DFT results

| compound | space group | system | theory | remark | result | expt. |
|---|---|---|---|---|---|---|
| MgScIr2Ga2 intermetallic | No. 164 | (11-20) face, 6.5 Å film | PBEsol | - | density of electronic states g(E) within roughly 0.2 eV on either side of the Fermi level 0.440 states/eV per atom | - |
| Sr2EuAl intermetallic | No. 99 | - | PBEsol | - | density of electronic states g(E) within roughly 0.2 eV on either side of the Fermi level 1.169 states/eV per atom; mean magnitude of the group velocity on the Fermi surface 1.971 10⁵ m/s; spin polarization near E_F 38.00 %; arithmetic mean of the Voigt and Reuss shear moduli 13.83 GPa; VRH Young's modulus 33.30 GPa; stiffness matrix element C11 37.36 GPa | - |
| MgLaPt2Al2 intermetallic | No. 164 | - | r2SCAN | - | density of electronic states g(E) within roughly 0.2 eV on either side of the Fermi level 0.524 states/eV per atom | - |
| beta-diplatinum silicide | - | +2.25% shear strain between [0001] and [1-100] | PBEsol | - | density of electronic states g(E) within roughly 0.2 eV on either side of the Fermi level 0.203 states/eV per atom; E_strained − E_unstrained 2.283 meV per atom; τ 2.261 GPa | - |
| barium iridium silicide (BaIr4Si4) | No. 87 | (001) face, 4.1 Å film | LDA | doubtful | density of electronic states g(E) within roughly 0.2 eV on either side of the Fermi level 0.612 states/eV per atom | - |
| EuHgPb intermetallic | No. 186 | (10-10) face, 17.2 Å film | PBEsol | doubtful: the average over energy may be far from the value at the Fermi level itself, and can even change the other way | density of electronic states g(E) within roughly 0.2 eV on either side of the Fermi level 1.639 states/eV per atom; spin polarization near E_F 81.88 % | - |
| lanthanum cobalt hydride (LaCoH5) | No. 71 | at 2 GPa | r2SCAN | - | density of electronic states g(E) within roughly 0.2 eV on either side of the Fermi level 0.099 states/eV per atom | - |
| lanthanum zinc nitride (LaZnN) | No. 131 | - | rSCAN | - | density of electronic states g(E) within roughly 0.2 eV on either side of the Fermi level 0.515 states/eV per atom | - |
| Sc4RuAg3 intermetallic | No. 123 | - | r2SCAN+SOC | - | density of electronic states g(E) within roughly 0.2 eV on either side of the Fermi level 0.663 states/eV per atom | - |
| Nb4SnC2P | P-6m2 | - | r2SCAN | - | density of electronic states g(E) within roughly 0.2 eV on either side of the Fermi level 0.416 states/eV per atom | - |
| CaAuLi intermetallic | No. 44 | at 3 GPa | r2SCAN | - | density of electronic states g(E) within roughly 0.2 eV on either side of the Fermi level 0.450 states/eV per atom | - |
| L12 CrPt3 | No. 221 | +2.25% biaxial strain in the (110) plane | PBEsol | - | density of electronic states g(E) within roughly 0.2 eV on either side of the Fermi level 1.233 states/eV per atom; mean magnitude of the group velocity on the Fermi surface 2.877 10⁵ m/s; spin polarization near E_F 58.21 %; maximum atom-resolved spin moment 2.727 μ_B; E_strained − E_unstrained 20.79 meV per atom; average in-plane stress (σ_xx + σ_yy)/2 (tensile > 0) 9.988 GPa | unstrained CrPt3 (Pm-3m): ordered moment = 2.22 μB (for Cr, 300 K, ordered alloy) |
| AgAl4 | R-3m | - | HSE06 | - | density of electronic states g(E) within roughly 0.2 eV on either side of the Fermi level 0.258 states/eV per atom | - |
| Hf4C2AsSe | No. 187 | - | AM05 | - | density of electronic states g(E) within roughly 0.2 eV on either side of the Fermi level 0.325 states/eV per atom | - |
| ordered Ga0.6Al0.4As0.2Sb0.8 | No. 160 | -0.8% uniaxial strain along [0001] | PBEsol | - | density of electronic states g(E) within roughly 0.2 eV on either side of the Fermi level 0.044 states/eV per atom; E_strained − E_unstrained 0.541 meV per atom; uniaxial stress (tension positive) -0.772 GPa | - |
| HfAg5 | P4/mmm | - | vdW-DF3-opt1 | - | density of electronic states g(E) within roughly 0.2 eV on either side of the Fermi level 0.524 states/eV per atom | - |